Simulation summary

Sr$_{2}$NiAgAs$_{2}$ [P$\bar{6}$m2] was studied in r2SCAN, where its J$_{s}$ equals 0.012 T and its spin polarization at E$_{F}$ equals -49 %.
Holes in IrSbSe [Pca2$_{1}$] was studied in r2SCAN+SOC (remark: The undoped crystal's own electrons and holes change the coefficient by 10 μV/K or more up to 10¹⁸ per cm³ at 900 K, and the second set's often at heavier doping and lower temperature too. Those values hang on the gap, and on giving electrons and holes the same relaxation time. r2SCAN usually makes a gap too narrow. HSE06 gives these bands a gap of 1.55 eV), where its thermoelectric power (TEP) at 900 K with doping of 1e+18 per cubic centimetre equals 647 uV/K, its thermoelectric power (TEP) at 900 K with doping of 1e+19 per cubic centimetre equals 571 uV/K, its thermoelectric power (TEP) at 900 K with doping of 1e+20 per cubic centimetre equals 375 uV/K and its thermoelectric power (TEP) at 900 K with doping of 1e+21 per cubic centimetre equals 182 uV/K.
Within r2SCAN+rVV10, Sr$_{2}$Bi [I4/mmm] is found to have an average linear thermal expansion coefficient at 300 K of 18.8 ppm/K, a fully quasi-harmonic thermal expansion coefficient at 300 K of 21.0 ppm/K, an electronic contribution to the thermal expansion coefficient of -0.1 ppm/K, a mode-averaged Grüneisen parameter ⟨γ⟩ at T = 300 K of 1.45, a thermal pressure coefficient γ$_{V}$ at 300 K of 1.5 MPa/K and a ZPE-induced relative change in equilibrium volume of 0.32 % of volume.
Within r2SCAN, migration of the Al interstitial in bixbyite scandium(III) oxide [Ia$\bar{3}$] (charge state +3) is found to have a barrier to long-range migration in three dimensions of 1.65 eV.
Within r2SCAN, K3Li2PtF9 [P-3m1] is found to have an electron eff. mass (ab plane) of 2.9 m0 and an electron effective mass along c of 21 m0.
Within r2SCAN, Ca$_{2}$Au$_{7}$Ga [P$\bar{4}$m2] is found to have a reflectivity (450 nm) of 44 %, a reflectivity (550 nm) of 60 %, a reflectivity (633 nm) of 67 % and a reflectivity (650 nm) of 67 %.
Within r2SCAN, Y$_{2}$MgPd$_{4}$Ge$_{3}$ [P$\bar{4}$m2] is found to have a bare Drude plasma energy of 4.06 eV, a lowest of the three principal unscreened plasma energies of 3.25 eV, a lowest plasmon excitation energy of 14.60 eV, a plasmonic quality factor −ε$_{1}$/ε$_{2}$ at 633 nm of 0.44, a percentage of solar radiation absorbed by an opaque slab of 39 % and a T$_{lum}$ (film thickness 10 nm) of 42 %.
Within r2SCAN, Sc$_{2}$NiRhAl$_{4}$ [Amm2] is found to have a reflectivity (450 nm) of 48 %, a reflectivity (550 nm) of 51 %, a reflectivity (633 nm) of 55 % and a reflectivity (650 nm) of 55 %.
Within PBEsol, Fe$_{2}$CuAl$_{3}$ [P4/mmm] (uniaxial [110] strain of +1.5%) is found to have a mean transverse normal strain of -0.337 %.
Within r2SCAN, MnPt$_{9}$Ge$_{2}$ [P4/mmm] is found to have a Mn 3d PDOS at E$_{F}$ (states/eV/Mn atom) of 0.089, a Pt 5d PDOS at E$_{F}$ (states/eV/Pt atom) of 0.71, a Ge 4s PDOS at E$_{F}$ (states/eV/Ge atom) of 0.017 and a Ge 4p PDOS at E$_{F}$ (states/eV/Ge atom) of 0.048.
Y$_{2}$MgAl$_{2}$ [Cmmm] was studied in r2SCAN, where its compression modulus equals 58 GPa.
K$_{2}$NaNpCl$_{6}$ [P2$_{1}$/c] was studied in r2SCAN+U, where its local magnetic moment on Np equals 3.70 μ_B.
Bi$_{2}$TiO$_{5}$ [Cmc2$_{1}$] was studied in r2SCAN+D4, where its net magnetization equals 0.00 Bohr magnetons per atom.
Mg$_{4}$InSn$_{4}$ [I4/m] was studied in r2SCAN, where its CIE L* equals 92, its CIELAB red-green coordinate a* equals 2, its colour coordinate b* equals 0.00 and its C* value in CIELAB color space equals 2.
Within r2SCAN with HSE06's shift, amorphous Si$_{77}$C$_{16}$H$_{7}$ (2.175 g/cm3) (remark: a learned potential made the glass; this method failed a lab check: refractive index) is found to have a n (λ = 633 nm) of 3.551.
Within PBEsol, Cu$_{2}$AlBS$_{4}$ [P1] is found to have an enthalpy of formation of -0.56 eV per atom.
Within r2SCAN, Ba$_{3}$Pd$_{4}$Zn$_{2}$In$_{2}$ [P$\bar{3}$m1] is found to have a plasma frequency ω$_{p}$ of 3.68 eV, a root-mean-square Fermi velocity of 6.23 ×10⁵ m/s, a ρλ of 24.2 ×10⁻¹⁶ Ω m², a minimum plasma energy ħω_p of 2.94 eV, a Drude plasma energy (maximum over directions) of 4.00 eV and a ρ$_{0λ}$ along the best axis of 19.9 ×10⁻¹⁶ Ω m².
Holes in Mg9Si5 [P63/m] was studied in r2SCAN+SOC (remark: The undoped crystal's own electrons and holes change the coefficient by 10 μV/K or more up to 10¹⁹ per cm³ at 300 K, up to 10¹⁹ at 600 K and up to 10²⁰ at 900 K, and the second set's often at heavier doping and lower temperature too. Those values, of which some even have their sign reversed, hang on the gap, and on giving electrons and holes the same relaxation time. r2SCAN usually makes a gap too narrow. HSE06 gives these bands a gap of 0.17 eV), where its peak thermoelectric power factor per relaxation time at 300 K equals 16 ×10¹⁰ W/(m K² s) and its peak thermoelectric power factor per relaxation time at 600 K equals 43 ×10¹⁰ W/(m K² s).
V$_{2}$Si$_{2}$O$_{7}$ [Fd$\bar{3}$m] was studied in rSCAN, where its conduction-band effective mass equals 1.49 m0.
Within HSE06, KLaMgBr$_{6}$ [P$\bar{3}$1c] is found to have a calculated bandgap of 5.41 eV.
Al$_{8}$In [I4/mmm] was studied in mBEEF, where its mean atomic volume equals 17.1 A^3/atom.
Interstitial H in Mg31Zn8RuO40 [P4/m] was studied in the study of a defect in DD-RSH-CAM (with r2SCAN's lattice and size correction), where its donor ionisation energy E$_{C}$ − E$_{D}$ calculated with DD-RSH-CAM equals 1.95 eV, its defect acceptor ionization energy E$_{A}$ − E$_{V}$ from DD-RSH-CAM equals 3.12 eV, its deepest defect level from the nearest band edge (DD-RSH-CAM) equals 1.95 eV and its E$_{f}$(H_i⁺) at the VBM (DD-RSH-CAM, relative to H$_{2}$ gas) equals 1.05 eV.
Nb$_{2}$WAu [Cmmm] was studied in r2SCAN, where its real part ε$_{1}$ of the complex permittivity for 633 nm light equals -4.6 and its ε$_{2}$ at 633 nm equals 28.
amorphous C$_{51}$H$_{49}$ (2.168 g/cm3) was studied in r2SCAN+rVV10 (remark: a learned potential made the glass), where its elastic modulus equals 234.613 GPa, its average coordination number equals 3.758, its avg. bond length equals 1.499 Å, its energy of formation from the elements equals 0.164 eV per atom and its pressure equals 24.100 GPa.
Cs$_{2}$YbFe(CN)$_{6}$ [Fm$\bar{3}$m] was studied in r2SCAN, where its band-gap shift per unit pressure equals -20.1 meV/GPa, its calculated slope of E$_{g}$ versus the natural logarithm of volume equals 0.97 eV, its calculated direct-gap volume deformation potential a$_{V}$ equals 0.94 eV and its modulus of hydrostatic compression equals 48.4 GPa.
Within HSE06, At$_{2}$HPr [R3m] (remark: 4f levels left out) is found to have a calculated E$_{g}$ (direct) of 3.45 eV, a calculated SOC-corrected band gap of 2.57 eV and a calculated smallest same-k valence-to-conduction gap with SOC of 2.80 eV.
Within r2SCAN, Ti$_{12}$TaSn$_{3}$ [Pmmm] is found to have a local magnetic moment on Ta of 0.06 μ_B.
Within r2SCAN, Ba$_{4}$Zn$_{2}$Ga$_{3}$ [C2/m] is found to have a main component V$_{zz}$ of the EFG tensor at Zn of -2.87 ×10²¹ V/m², an asymmetry parameter of the electric field gradient at Zn of 0.45, a magnitude of the Zn quadrupole coupling constant of 8.46 MHz and a highest-frequency Zn NQR line of 2.45 MHz.
strontium digallide [P6/mmm] (uniaxial [1$\bar{1}$00] strain of +3%) was studied in PBEsol (remark: without LO-TO splitting), where its highest-frequency Γ mode without LO–TO splitting equals 219 cm⁻¹.
Ca2CrO3(PO4) [Cm] was studied in r2SCAN+U (remark: has imaginary modes), where its most negative phonon frequency equals -39 cm⁻¹, its maximum phonon wavenumber equals 1127 cm⁻¹ and its frequency of the highest longitudinal optical (LO) mode at the Γ point equals 1120 cm⁻¹.
Within HSE06+SOC, n-type conduction in Li$_{5}$GaS$_{4}$ [P2$_{1}$/m] is found to have a thermoelectric power (TEP) at 300 K with doping of 1e+18 per cubic centimetre of -422 uV/K, a thermoelectric power (TEP) at 300 K with doping of 1e+19 per cubic centimetre of -230 uV/K, a thermoelectric power (TEP) at 300 K with doping of 1e+20 per cubic centimetre of -79 uV/K and a thermoelectric power (TEP) at 300 K with doping of 1e+21 per cubic centimetre of -38 uV/K.
Tl$_{4}$Pa$_{3}$NbO$_{12}$ [Im$\bar{3}$m] was studied in r2SCAN+SOC, where its spin-orbit splitting energy Δ$_{0}$ of the valence band equals 0.042 eV, its spin-orbit-induced spin splitting in the valence band equals 0.00 meV, its valence-band spin-splitting coefficient α equals 0.00 eV Å, its conduction band spin-splitting energy equals 0.00 meV and its SOC-induced spin-splitting parameter α (conduction band) equals 0.00 eV Å.